First-principles data

Within r²SCAN + SOC, p-type carriers in AgAlGeS4 (I-4) is found to have a Seebeck coefficient (1e+18 cm⁻³ doping, 300 K) of 667 μV K⁻¹, a Seebeck coefficient (1e+19 cm⁻³ doping, 300 K) of 469 μV K⁻¹, a Seebeck coefficient (1e+20 cm⁻³ doping, 300 K) of 278 μV K⁻¹ and a Seebeck coefficient (1e+21 cm⁻³ doping, 300 K) of 119 μV K⁻¹.
P-type carriers in AgRhS2 (silver rhodium sulfide) (P21/m) was studied in r²SCAN + SOC (remark: The undoped crystal's own electrons and holes change the coefficient by 10 μV/K or more up to 10¹⁸ per cm³ at 600 K and up to 10¹⁹ at 900 K, and the second set's often at heavier doping and lower temperature too. Those values, of which some even have their sign reversed, hang on the gap, and on giving electrons and holes the same relaxation time. r2SCAN usually makes a gap too narrow. HSE06 gives these bands a gap of 1.62 eV), where its Seebeck coefficient (1e+18 cm⁻³ doping, 300 K) equals 691 μV K⁻¹, its Seebeck coefficient (1e+19 cm⁻³ doping, 300 K) equals 493 μV K⁻¹, its Seebeck coefficient (1e+20 cm⁻³ doping, 300 K) equals 296 μV K⁻¹ and its Seebeck coefficient (1e+21 cm⁻³ doping, 300 K) equals 115 μV K⁻¹.
Free carriers (electrons) in Zn3In2F8 (zinc indium fluoride) (C2/m) was studied in HSE06 + SOC, where its Seebeck coefficient (1e+18 cm⁻³ doping, 300 K) equals -581 μV K⁻¹, its Seebeck coefficient (1e+19 cm⁻³ doping, 300 K) equals -384 μV K⁻¹, its Seebeck coefficient (1e+20 cm⁻³ doping, 300 K) equals -199 μV K⁻¹ and its Seebeck coefficient (1e+21 cm⁻³ doping, 300 K) equals -66 μV K⁻¹.
Within HSE06 + SOC, electrons in Sc2AlF9 (P-3m1) is found to have a Seebeck coefficient (1e+18 cm⁻³ doping, 300 K) of -823 μV K⁻¹, a Seebeck coefficient (1e+19 cm⁻³ doping, 300 K) of -625 μV K⁻¹, a Seebeck coefficient (1e+20 cm⁻³ doping, 300 K) of -427 μV K⁻¹ and a Seebeck coefficient (1e+21 cm⁻³ doping, 300 K) of -230 μV K⁻¹.